Formula, Symmetry, Theory, Result
Au4GaSnSb2, I4/mmm, PET-MAD-S 1.6 (machine-learned potential), unit cell volume (16 atoms) 358.1 Å³; volume per atom 22.38 Å³
SrPtAl₃, I4mm, PET-OMAD-S (machine-learned potential), unit cell volume 204.4 Å³; number of formula units Z 2; volume per atom 20.44 Å³
VNbO₄, Cm, DFT-PBEsol, unit cell volume (24 atoms) 298.9 Å³
HfPtSi, P6₃mc, DFT-HSE06, unit cell volume 101.0 Å³; number of atoms in the cell 6
PbTiO₃, R3m, r²SCAN+rVV10, "unit cell volume (hexagonal axes, Z = 3) 185.5 Å³"
L12 LaSn₃, Pm3̄m, DFT-PBE, unit cell volume 111.6 Å³; number of formula units Z 1
SnPb6S3Te4, Cm, r²SCAN0, unit cell volume (28 atoms) 899.9 Å³; volume per atom 32.14 Å³
K₂AgCoF₆, Fm3̄m, r²SCAN+U, unit cell volume (40 atoms) 613.6 Å³
TiTa₄Mn₅, P4/mmm, r²SCAN-L, unit cell volume (10 atoms) 140.4 Å³; volume per atom 14.04 Å³
Ru2Ni3Al5, Cmmm, DFT-HSE06, unit cell volume (20 atoms) 247.1 Å³; volume per atom 12.36 Å³
2H-PbI₂, -, r²SCAN+rVV10, unit cell volume 127.1 Å³; number of formula units Z 1; volume per atom 42.35 Å³
hexagonal MnCoGe, P63/mmc, DFT-HSE06, unit cell volume 79.77 Å³; number of formula units Z 2
MgBeO₂, I4̄2d, DFT-HSE06, unit cell volume 143.8 Å³; number of atoms in the cell 16
Ca₂AcUO₆, R3, r²SCAN+U, "unit cell volume (hexagonal axes, Z = 3) 479.4 Å³"
VCr₃B₂, Fmm2, DFT (LDA), unit cell volume (Z = 4) 219.6 Å³
ordered Ga₁.₅Al₁.₅P₂N, P3m1, DFT-HSE06, unit cell volume 203.0 Å³; number of atoms in the cell 12